Computed values

[GFN1-xTB (tight binding)] Ga4InAlN6 (Cm): unit-cell volume = 322.9 Å³, number of atoms in the cell = 24
[r2SCAN meta-GGA] AlBa2KO4 (Pnma): unit cell volume = 554.6 Å³, number of formula units Z = 4
[DFT (PBE)] Ag5Pt3 (Pm): volume of the conventional unit cell = 135.5 Å³, number of formula units Z = 1
[PET-MAD-S 1.6 (machine-learned potential)] rock-salt HfC (Fm-3m): volume of the conventional unit cell (Z = 4) = 100.0 Å³